DFT results

AgCuGeSe3 in Cc by PET-MAD-S 1.6 (machine-learned potential) → cell volume 565.9 Å³, number of atoms in the cell 24
MnS in I-4m2 by GGA-PBE → cell volume (4 atoms) 82.58 Å³, volume per atom 20.64 Å³